Simulation summary

monoclinic Li2MgPuSe4 in P2/m was studied in r²SCAN, where its hole effective mass at 11° from [101] equals 0.74 m_e, its hole effective mass at 11° from [10−1] equals 1.7 m_e and its mh* (∥ b) equals 8.6 m_e.

monoclinic BaMn2O4 in P2_1/m was studied in r²SCAN+U, where its mh* (∥ b) equals 0.45 m_e and its a-axis hole effective mass equals 2.1 m_e.

Within r²SCAN, hexagonal SrLaSi4N7 in P6_3mc is found to have an effective hole mass parallel to the ab plane of 4.7 m_e and a m*h,∥c of 1.0 m_e.

triclinic V2OF5 in P1 was studied in r²SCAN+U, where its hole effective mass at 8° from [1−10] equals 6.1 m_e and its hole effective mass at 8° from [01−1] equals 29 m_e.

Within r²SCAN, monoclinic ordered Rb0.4K0.6F in C2/m is found to have a m* of holes at 8° from the normal to (001) of 10 m_e, a mh* (∥ b) of 32 m_e and a valence-band hole effective mass at an angle of 8° to a of 39 m_e.

Within r²SCAN, trigonal K3LiCu2F9 in P-3m1 is found to have an effective hole mass parallel to the ab plane of 9.9 m_e and a m*h,∥c of 30 m_e.

beta-Zn2V2O7 in C2/m was studied in r²SCAN, where its m* of holes at 15° from the normal to (001) equals 1.3 m_e, its mh* (∥ b) equals 3.1 m_e and its valence-band hole effective mass at an angle of 15° to a equals 3.2 m_e.

trigonal GaSiS3 in P-31m was studied in r²SCAN+rVV10, where its effective hole mass parallel to the ab plane equals 2.6 m_e and its m*h,∥c equals 0.77 m_e.

Within r²SCAN+U+rVV10, Tl2PbFeBr6 in P-1 is found to have a hole effective mass at 27° from the normal to the ac plane of 1.6 m_e, a valence-band hole effective mass at an angle of 6° to a of 3.0 m_e and a m* of holes at 8° from the normal to (001) of 10 m_e.

Within r²SCAN+rVV10, tetragonal RbK2OI in P4/mmm is found to have an effective hole mass parallel to the ab plane of 8.3 m_e and a m*h,∥c of 0.52 m_e.

Within r²SCAN+rVV10, SbSeS5 in P1 is found to have a hole effective mass at 13° from the normal to the ac plane of 1.5 m_e, a valence-band hole effective mass at an angle of 8° to a of 4.3 m_e and a hole mass 17° off the c-axis of 9.1 m_e.

Within r²SCAN, rhombohedral Ba2MgB6O12 in R-3 is found to have an effective hole mass parallel to the ab plane of 2.2 m_e.